Task: estimate the HSEsol result for AgCuMgSiTe4 (space group I-4).
Answer: unit cell volume (16 atoms) 458.4 Å³ and volume per atom 28.65 Å³

Q: What does HSEsol give for Cl2HgYb (space group P-3m1)?
A: The cell volume V (Z = 1) is 133.1 Å³.

Q: What does MACE-MPA-0 (machine-learned potential) give for CaLiZn2 (space group F-43m)?
A: The conventional cell volume (16 atoms) is 302.4 Å³.

Task: estimate the DFT-HSE06 result for CSi (space group I4cm).
Answer: cell volume 184.2 Å³, number of formula units Z 8 and volume per atom 11.51 Å³

Task: estimate the DFT-PBE result for AlAs2B4Sb3 (space group Imm2).
Answer: unit cell volume 369.1 Å³ and number of formula units Z 2

Q: What does PBE+U give for GdCo9Ge2 (space group I41/amd)?
A: The conventional cell volume is 613.4 Å³ and the number of atoms in the cell is 48.

Q: What does BEEF-vdW give for Br3In (space group C2/m)?
A: The volume of the unit cell is 562.5 Å³ and the number of atoms in the cell is 16.

Q: What does DFT-r2SCAN give for AsGaIn3PSb2 (space group Pmm2)?
A: The unit-cell volume is 235.9 Å³, the number of formula units Z is 1 and the volume per atom is 29.49 Å³.